Calculated properties

WRuCoCu (space group Pmmm) by PBEsol+DMFT -> γel 3.040 mJ/(mol K²)
La2Rh4IrAs3 (space group P-4m2) by PBEsol+DMFT -> γel 27.71 mJ/(mol K²)
Mo2RuNiSi2 (space group F-43m) by PBEsol+DMFT -> γel 23.718 mJ/(mol K²)
La5CoAu2(0 1 0) slab (space group Pbam), film thickness 18.6 Å by PBEsol+DMFT -> γel 20.144 mJ/(mol K²)